First-principles data

When Sc₃S₂ (R3̄m, rhombohedral) is calculated with r²SCAN, the electronic density of states near the Fermi level (within about 0.2 eV) is 0.854 states/eV per atom, the free-carrier plasma energy averaged over all directions is 2.305 eV, the intraband plasma frequency ω_p (E ∥ ab) is 2.151 eV, the intraband plasma energy for polarisation parallel to the c axis is 2.586 eV, the direction-averaged ρλ is 22.96 10⁻¹⁶ Ω m² and the ab-plane ρ × λ is 24.41 10⁻¹⁶ Ω m².
When ZrSe₂I₂ (C2/m, monoclinic) is calculated with r²SCAN+rVV10 shifted to the HSE06 gap, the computed E_onset − E_g is 0.13 eV, the E_onset (direct absorption, α = 10/μm) is 2.56 eV, the α_dir(589 nm) is 4.1 per μm and the ideal PCE at 0.5 μm absorber thickness (direct transitions only) is 21.1 %.
When Sr3CaCu4O8 (Pmmm) is calculated with r²SCAN (remark: has imaginary modes), the frequency of the most unstable phonon mode is -77 1/cm.
We ran r²SCAN+rVV10 on Sr₅Al₂As₆ (Pbam, orthorhombic) and found that its energy above the convex hull is 19 meV per atom, its cohesive energy of the solid is 3.93 eV atom⁻¹ and its mass density is 4.47 g/cm³.